{"formula": "Cs2LiAlAs2", "sg": "P-4m2", "xc": "r2SCAN+rVV10", "conventional cell volume [Å³]": 166.3, "number of atoms in the cell": 6}
{"formula": "wurtzite BeO", "sg": "P63mc", "xc": "CHGNet 0.3.0 (machine-learned potential)", "conventional cell volume (Z = 2) [Å³]": 28.01}
{"formula": "Mo2NiGa", "sg": "F-43m, no. 216", "xc": "r2SCAN-L", "conventional cell volume [Å³]": 229.2, "number of formula units Z": 4}
{"formula": "YNiBC", "sg": "P4/nmm, no. 129", "xc": "DFT (r2SCAN)", "conventional cell volume (8 atoms) [Å³]": 96.32}
{"formula": "In2GaAlN4", "sg": "R3m, no. 160", "xc": "DFT (PBEsol)", "conventional cell volume (hexagonal axes) [Å³]": 315.4, "number of atoms in the cell": 24}
{"formula": "TiNb2Sn", "sg": "P4_2/mmc, no. 131", "xc": "DFT (PBEsol)", "conventional cell volume [Å³]": 143.4, "number of formula units Z": 2}
{"formula": "SiGe9", "sg": "Imm2", "xc": "SCAN", "conventional cell volume [Å³]": 452.0, "number of atoms in the cell": 20}
{"formula": "Li3La2CeS6", "sg": "C2/m", "xc": "DFT (r2SCAN)", "conventional cell volume (Z = 2) [Å³]": 553.2}
{"formula": "Y3AlO6", "sg": "Cm, no. 8", "xc": "DFT (PBE)", "conventional cell volume (20 atoms) [Å³]": 267.8, "volume per atom [Å³]": 13.39}
{"formula": "Hf2AgN", "sg": "P6_3/mmc, no. 194", "xc": "DFT (PBEsol)", "conventional cell volume (Z = 2) [Å³]": 125.6}
{"formula": "SnCd2STe2", "sg": "C2/m, no. 12", "xc": "MACE-MPA-0 (machine-learned potential)", "conventional cell volume [Å³]": 666.0, "number of atoms in the cell": 24}
{"formula": "SrPbP", "sg": "P-6m2, no. 187", "xc": "DFT (PBE)", "conventional cell volume (Z = 1) [Å³]": 89.68}
{"formula": "BiTeCl", "sg": "P6_3mc, no. 186", "xc": "r2SCAN+rVV10", "conventional cell volume [Å³]": 198.2, "number of atoms in the cell": 6}
{"formula": "Sc5Ir4Ga", "sg": "P4/mmm, no. 123", "xc": "DFT (r2SCAN)", "conventional cell volume (Z = 1) [Å³]": 170.3}
{"formula": "Mg4AlGa3S10", "sg": "Cm, no. 8", "xc": "rev-vdW-DF2", "conventional cell volume [Å³]": 722.9, "number of atoms in the cell": 36}
{"formula": "CsAuSe3", "sg": "C2/c, no. 15", "xc": "r2SCAN+D4+SOC", "conventional cell volume (20 atoms) [Å³]": 636.0}
{"formula": "BaAlGeH", "sg": "P3m1, no. 156", "xc": "DFT (r2SCAN)", "conventional cell volume (Z = 1) [Å³]": 86.64, "volume per atom [Å³]": 21.66}
{"formula": "Si3C", "sg": "C2/m, no. 12", "xc": "Tersoff (force field)", "conventional cell volume (16 atoms) [Å³]": 231.2}
{"formula": "Ba2ZrTiO6", "sg": "Fm-3m, no. 225", "xc": "LAK", "conventional cell volume [Å³]": 565.4, "number of formula units Z": 4, "volume per atom [Å³]": 14.13}
{"formula": "CdW2S7", "sg": "C2, no. 5", "xc": "r2SCAN+rVV10", "conventional cell volume (Z = 2) [Å³]": 575.2, "volume per atom [Å³]": 28.76}
{"formula": "NbCr2InB4", "sg": "Pmmm, no. 47", "xc": "DFT (r2SCAN)", "conventional cell volume (8 atoms) [Å³]": 81.78, "volume per atom [Å³]": 10.22}
{"formula": "YBiO4", "sg": "P4/nbm, no. 125", "xc": "r2SCAN+rVV10", "conventional cell volume [Å³]": 155.6, "number of formula units Z": 2}
{"formula": "Mg2Zn3Se3TeS", "sg": "Cm, no. 8", "xc": "DFT (r2SCAN)", "conventional cell volume [Å³]": 490.7, "number of atoms in the cell": 20}
{"formula": "Cs2AgTaSe4", "sg": "Fddd", "xc": "DFT (r2SCAN)", "conventional cell volume [Å³]": 2322, "number of formula units Z": 8}